Simulation summary

With DFT-r2SCAN, we obtain for the a-HfSiO4/Au3Mo interface (remark: a learned potential made the glass; this method failed a lab check: effective work function on HfO₂) a gate electrode EWF of 4.853 eV.

Calculations on the a-HfSiO4/largely disordered RuZr interface, with 7 O/nm² at the interface with DFT-r2SCAN (remark: a learned potential made the glass; this method failed its lab check) yield a gate electrode EWF of 4.176 eV.

With DFT-r2SCAN, we obtain for crystalline WZrN2 on amorphous ZrO2 with 7 O/nm² between them (remark: a learned potential made the glass; this method failed its lab check) a gate electrode EWF of 4.345 eV.

With DFT-r2SCAN, we obtain for the a-ZrO2/LuSi3 interface (remark: a learned potential made the glass; this method failed a lab check: effective work function on HfO₂) a gate electrode EWF of 3.791 eV.

Calculations on largely disordered Ti3Ba on amorphous HfO2 with 7 O/nm² between them with DFT-r2SCAN (remark: a learned potential made the glass; this method failed its lab check) yield a gate electrode EWF of 3.283 eV.

With DFT-r2SCAN, we obtain for crystalline VAlC2 on amorphous HfO2 (remark: a learned potential made the glass; this method failed its lab check) a gate electrode EWF of 3.635 eV.

With DFT-r2SCAN, we obtain for the a-Al2O3/largely disordered Ca3Sc interface, with 4.5 O/nm² at the interface (remark: a learned potential made the glass; this method failed its lab check) a gate electrode EWF of 3.227 eV.

Calculations on the a-HfSiO4/In3Pt interface with DFT-r2SCAN (remark: a learned potential made the glass; this method failed a lab check: effective work function on HfO₂) yield a gate electrode EWF of 4.222 eV.